First-principles data

crystal, space group, functional, bulk modulus B [GPa], observed
Cs₂ZnP₂Se₆, "P1̄, #2", r2SCAN+rVV10, 18, -
vacancy-ordered double perovskite Rb₂PdBr₆, "Fm3̄m, #225", r2SCAN+rVV10, 19, -
KLiNb₂Se₆, "R3, #146", SevenNet-0 (machine-learned potential), 15, -
RhZn₂Ge, "P6₃/mmc, #194", r²SCAN, 138, -
NbVPd₈, "Cmmm, #65", PET-OMat-S (machine-learned potential), 164, -
C14 Laves phase TiCr₂, -, OFR2, 216, bulk modulus 159 GPa (C14)
K3DyAs2S8, C2/c, r2SCAN+rVV10, 20, -
Ti4FeZn, P4/mmm, r²SCAN, 138, -
NiGa₂TeO₆, "C2/c, #15", r2SCAN+U, 117, -
Ca₃Rh₂Ag, "P4/mmm, #123", r²SCAN, 59, -
Y₄Rh₂IrGa, "P4/mmm, #123", r²SCAN, 107, -
Sb2SiO5, P21/c, r²SCAN, 11, -
AlTaNi₂, "P4/mmm, #123", HSE, 198, -
LaYCo4P4, P4/mmm, r²SCAN, 133, -
BaBiO3, Pm-3m, r²SCAN, 122, BaBiO3 (C2/m): bulk modulus 157 GPa (high-pressure X-ray diffraction)
In₃CrO₆, "R3̄, #148", r²SCAN, 179, -